First-principles data

Ag6CaMg6 in Immm, No. 71
functional: DFT-r2SCAN
E_hull: 49 meV per atom
cohesion energy: 2.45 eV per atom
DOS(E_F): 0.40 per eV per atom
bare linear specific-heat coefficient γ_b: 12.1 mJ/(mol K²)
mass density: 5.28 g/cc

BaS16Ti12 in Cm, No. 8
functional: DFT-r2SCAN
E_hull: 0.0 meV per atom
cohesion energy: 5.37 eV per atom
DOS(E_F): 0.46 per eV per atom
bare linear specific-heat coefficient γ_b: 31.6 mJ/(mol K²)
mass density: 3.83 g/cc

HfRh4 in I4/m, No. 87
functional: DFT-r2SCAN
E_hull: 97 meV per atom
cohesion energy: 6.15 eV per atom
DOS(E_F): 0.72 per eV per atom
bare linear specific-heat coefficient γ_b: 8.50 mJ/(mol K²)
mass density: 13.17 g/cc
formation energy with SOC: -0.529 eV per atom

La2GaSi3 in Pmm2
functional: DFT-r2SCAN
E_hull: 27 meV per atom
cohesion energy: 4.85 eV per atom
DOS(E_F): 0.55 per eV per atom
bare linear specific-heat coefficient γ_b: 7.74 mJ/(mol K²)
mass density: 5.41 g/cc